Calculations on AlZr₄C₄O in #87 with r²SCAN yield a unit cell volume (20 atoms) of 247.2 Å³.
With r²SCAN, we obtain for AlLiB₄ in #191 a unit cell volume of 51.84 Å³ and a number of formula units Z of 1.
With r²SCAN, we obtain for SnAg₃P₇ in #11 a unit cell volume (Z = 2) of 440.4 Å³.
Calculations on rutile GeO₂ in #136 with HSE yield a unit cell volume (6 atoms) of 55.63 Å³.
With r²SCAN, we obtain for Ga₂CoMg₆ in #44 a unit cell volume of 670.0 Å³, a number of formula units Z of 4 and a volume per atom of 18.61 Å³.
Calculations on zinc-blende CoO with r²SCAN yield a unit cell volume of 91.20 Å³ and a number of formula units Z of 4.
Calculations on Zr₈Sc₇CuN₁₆ in #139 with r²SCAN yield a unit cell volume of 746.2 Å³ and a number of formula units Z of 2.
With MACE-MPA-0 (machine-learned potential), we obtain for PtPd₂Cs₂Se₄ in #69 a unit cell volume (36 atoms) of 1100 Å³.
Calculations on SnGe in #166 with GGA-PBE yield a unit cell volume (hexagonal axes) of 364.5 Å³ and a number of formula units Z of 6.
With r²SCAN, we obtain for AgY₄La in #123 a unit cell volume (6 atoms) of 186.0 Å³.
With r²SCAN+U, we obtain for UMgKBr₆ in #163 a unit cell volume of 649.1 Å³, a number of formula units Z of 2 and a volume per atom of 36.06 Å³.
Calculations on TaCs₃S₄ in #62 with r²SCAN+rVV10 yield a unit cell volume (Z = 4) of 1131 Å³ and a volume per atom of 35.34 Å³.